DFT results

DFT-PBE predicts that orthorhombic Co₃Dy₂Ga₇Ge₂ (Cmcm, orthorhombic) has a unit cell volume of 890.4 Å³ and a number of formula units Z of 4. DFT-PBEsol predicts that tetragonal Cs₂MgPbS₄ (I4̄2m, tetragonal) has a unit cell volume (Z = 2) of 469.5 Å³.